Computed values

1. Sc<sub>8</sub>Fe<sub>2</sub>Rh in C2/m: r2SCAN resistivity times mean free path along worst axis 43.9 ×10⁻¹⁶ Ω m²
2. Ta<sub>2</sub>W<sub>3</sub>Mo<sub>2</sub> in R-3m: r2SCAN volume 16.3 Å³/atom